DFT results

Crystal, Symmetry, Functional, Result
RhBa₃, "P3̄1m, trigonal", r²SCAN+rVV10, unit-cell volume 384.8 Å³; number of atoms in the cell 8
RuNb₂, "Fmmm, orthorhombic", DFT (r2SCAN), cell volume V (Z = 4) 198.5 Å³; volume per atom 16.54 Å³
AlGa₂Te₃, "C2/m, monoclinic", r²SCAN+D3(BJ), volume of the unit cell (24 atoms) 739.5 Å³
Ni₂Sc₂Si, "C2/c, monoclinic", DFT (r2SCAN), volume of the conventional unit cell (20 atoms) 304.2 Å³
SrBaAs₂, "P6̄m2, hexagonal", DFT (r2SCAN), unit-cell volume (4 atoms) 135.7 Å³
TiGa₂O₄Se, "C2, monoclinic", r²SCAN+U+rVV10, cell volume (Z = 16) 1704 Å³; volume per atom 13.31 Å³
rhombohedral GaF₃, -, rVV10, "unit-cell volume (hexagonal axes, Z = 6) 281.8 Å³; volume per atom 11.74 Å³"
Al₉Pt₂Sr₃, "Immm, orthorhombic", DFT (r2SCAN), unit-cell volume 592.2 Å³; number of atoms in the cell 28
EuLi₂Sb₂, "P4/nmm, tetragonal", DFT (PBE), cell volume (10 atoms) 240.4 Å³
ZrCo₂Si₂, "I4/mmm, tetragonal", MACE-MPA-0 (machine-learned potential), volume of the unit cell 135.8 Å³; number of formula units Z 2
Be₃CdSSe₃, "R3m, rhombohedral", PET-OMAD-S+D3(BJ) (machine-learned potential), volume of the unit cell (hexagonal axes) 436.0 Å³; number of formula units Z 3; volume per atom 18.17 Å³
Co₂Cs₂O₅, "C2/m, monoclinic", r²SCAN+U, cell volume V 420.1 Å³; number of formula units Z 2
Zn₂Mg₃Se₅, "C2/m, monoclinic", MACE-MPA-0 (machine-learned potential), cell volume V (20 atoms) 404.3 Å³
Mo₄N₃, "Imm2, orthorhombic", DFT (PBEsol), unit cell volume 149.2 Å³; number of formula units Z 2
NiRuTiSi₂, "I4̄m2, tetragonal", PET-OMAD-S (machine-learned potential), unit cell volume (Z = 2) 137.1 Å³
CoFeMnSi, "P4₂/mmc, tetragonal", DFT (r2SCAN), unit cell volume (Z = 2) 86.16 Å³; volume per atom 10.77 Å³
Sn₃In₂Cd₂Sr₈Si, "Fmm2, orthorhombic", PET-OMAD-S (machine-learned potential), unit cell volume (64 atoms) 2120 Å³; volume per atom 33.13 Å³
MgSn₂O₃, "Pmn2₁, orthorhombic", DFT (r2SCAN), volume of the conventional unit cell 229.5 Å³; number of atoms in the cell 12
ZnK₄AsP, "R3m, rhombohedral", MACE-MPA-0 (machine-learned potential), unit cell volume (hexagonal axes) 750.3 Å³; number of formula units Z 3
LiK₇Si₈, "Pa3̄, cubic", DFT (r2SCAN), volume of the conventional unit cell 1953 Å³; number of atoms in the cell 64
Ge₅S₂Se₃, "C2/m, monoclinic", DFT (PBEsol), unit-cell volume (20 atoms) 410.0 Å³
CuVMoO6, C2, DFT (r2SCAN), unit cell volume 391.7 Å³; number of atoms in the cell 36; volume per atom 10.88 Å³
wurtzite MgTe, -, DFT (LDA), unit-cell volume (Z = 2) 128.8 Å³
ZnRbP, "P6₃/mmc, hexagonal", DFT (PBEsol), unit cell volume 152.2 Å³; number of atoms in the cell 6